{"formula": "Mn₃Pd", "sg": "Imm2", "xc": "PBEsol", "unit-cell volume (8 atoms) [Å³]": 90.90, "volume per atom [Å³]": 11.36}
{"formula": "NbNiPt", "sg": "Pma2", "xc": "r²SCAN", "unit-cell volume (12 atoms) [Å³]": 176.2}
{"formula": "Sr₃Fe₂O₄I₂", "sg": "I4/mmm", "xc": "r²SCAN+rVV10", "unit-cell volume (22 atoms) [Å³]": 426.8}
{"formula": "Ba₅AlIr₂O₁₁", "sg": "Pnma", "xc": "r²SCAN", "unit-cell volume (76 atoms) [Å³]": 1199}
{"formula": "bavsiite (BaVSi₂O₇)", "xc": "r²SCAN+U", "unit-cell volume [Å³]": 571.6, "number of atoms in the cell": 44}
{"formula": "Pd3Au7", "sg": "C2/m", "xc": "r²SCAN", "unit-cell volume [Å³]": 333.8, "number of atoms in the cell": 20, "volume per atom [Å³]": 16.69}
{"formula": "CaSnSeO₆", "sg": "P312", "xc": "SevenNet-0 (machine-learned potential)", "unit-cell volume [Å³]": 118.7, "number of formula units Z": 1}
{"formula": "TiPd3Au2", "sg": "Cmmm", "xc": "BEEF-vdW", "unit-cell volume (Z = 2) [Å³]": 197.6}
{"formula": "Zn₂SSe", "sg": "I-42d", "xc": "PET-OMAD-S (machine-learned potential)", "unit-cell volume [Å³]": 331.5, "number of formula units Z": 4}
{"formula": "LuCo3B2", "sg": "P6/mmm", "xc": "MACE-MPA-0 (machine-learned potential)", "unit-cell volume [Å³]": 63.62, "number of formula units Z": 1}
{"formula": "Y₄Ag₄Se₃STe₄", "sg": "Cm", "xc": "PBEsol", "unit-cell volume [Å³]": 823.8, "number of formula units Z": 2}
{"formula": "Ba₂Sr₂Ga₁₂AlIn₃", "sg": "I4mm", "xc": "PET-OMat-S (machine-learned potential)", "unit-cell volume [Å³]": 970.2, "number of formula units Z": 2, "volume per atom [Å³]": 24.26}
{"formula": "CdZnS2", "sg": "P3m1", "xc": "Stillinger-Weber (force field)", "unit-cell volume [Å³]": 177.1, "number of atoms in the cell": 8, "volume per atom [Å³]": 22.14}
{"formula": "La₈CoNiRu₂", "sg": "P2/m", "xc": "r²SCAN", "unit-cell volume [Å³]": 378.6, "number of formula units Z": 1}
{"formula": "CsCl-type RbI", "sg": "Pm-3m", "xc": "PBEsol", "unit-cell volume [Å³]": 82.70, "number of atoms in the cell": 2, "volume per atom [Å³]": 41.35}
{"formula": "Tl", "sg": "P63/mmc", "xc": "HSE06+D3", "unit-cell volume (2 atoms) [Å³]": 55.40}
{"formula": "KPd3HgS2", "sg": "R-3m", "xc": "r²SCAN", "unit-cell volume (hexagonal axes, Z = 3) [Å³]": 500.0, "volume per atom [Å³]": 23.81}
{"formula": "Fe3Al", "sg": "Fm-3m", "xc": "SevenNet-0 (machine-learned potential)", "unit-cell volume (Z = 4) [Å³]": 189.3}
{"formula": "Ce₂AlN₃", "sg": "C2/c", "xc": "r²SCAN", "unit-cell volume [Å³]": 703.7, "number of atoms in the cell": 48}
{"formula": "vanadium(III) chloride (VCl₃)", "sg": "R-3", "xc": "PBE", "unit-cell volume (hexagonal axes, Z = 6) [Å³]": 679.9, "volume per atom [Å³]": 28.33}
{"formula": "AuNiSe₂", "sg": "Amm2", "xc": "PBE", "remark": "doubtful: it relaxed to a cell whose proportions differ from the given one's by over 8%", "unit-cell volume (Z = 6) [Å³]": 529.9, "volume per atom [Å³]": 22.08}
{"formula": "HfNb₂MoN₄", "sg": "P2/m", "xc": "WC", "unit-cell volume [Å³]": 86.12, "number of atoms in the cell": 8}
{"formula": "L12 ScGa₃", "xc": "r²SCAN", "unit-cell volume (Z = 1) [Å³]": 67.56}
{"formula": "LiPt(SO₄)₂", "sg": "C2/m", "xc": "r²SCAN", "unit-cell volume [Å³]": 278.9, "number of formula units Z": 2}